Mo1 S6 Sr3 in No. 14
functional: r2SCAN
cell volume V (Z = 2): 502.9 Å³

Hg4 Mg2 Mn1 Te8 Zn1 in No. 121
functional: PBEsol
volume of the unit cell: 1044 Å³
number of atoms in the cell: 32

A15 V3Ge in No. 223
functional: PET-OMat-S (machine-learned potential)
unit-cell volume: 108.1 Å³
number of atoms in the cell: 8

Ag1 Hf1 In1 Pd1 in No. 216
functional: r2SCAN
volume of the conventional unit cell: 290.9 Å³
number of atoms in the cell: 16

Ca1 Zn2 in No. 74
functional: PBE+D3
unit cell volume: 245.7 Å³
number of atoms in the cell: 12

Y4Au2O in I4/mmm
functional: r2SCAN
unit cell volume (Z = 2): 318.8 Å³
volume per atom: 22.77 Å³

Ce1 Co1 H5 in No. 63
functional: r2SCAN
volume of the unit cell (Z = 4): 244.2 Å³

L12 ScGa3 in Pm-3m
functional: PBEsol
unit-cell volume: 66.24 Å³
number of formula units Z: 1

Co2 Ni4 Pd1 Pt1 in No. 25
functional: EAM (force field)
unit cell volume: 94.78 Å³
number of atoms in the cell: 8

Al3 S4 in No. 12
functional: LDA
cell volume V: 236.8 Å³
number of formula units Z: 2
volume per atom: 16.92 Å³

Ag4 Cu1 In2 Pd1 in No. 25
functional: vdW-DF-C09
unit cell volume: 136.0 Å³
number of atoms in the cell: 8
volume per atom: 17.00 Å³

Ge1 In2 O7 Sn1 in No. 8
functional: HSE06
unit cell volume: 304.6 Å³
number of atoms in the cell: 22
volume per atom: 13.84 Å³

Al2 As1 P1 in No. 216
functional: PET-OMAD-S (machine-learned potential)
unit-cell volume: 1385 Å³
number of formula units Z: 16

Co1 Ir2 Rh1 in No. 12
functional: PBE
remark: not the ground state
unit cell volume (Z = 2): 109.1 Å³

ZnO (zinc oxide) in No. 216
functional: r2SCAN
conventional cell volume (Z = 4): 94.40 Å³

C15H12Br2O in No. 9
functional: r2SCAN+rVV10
volume of the conventional unit cell: 1333 Å³
number of formula units Z: 4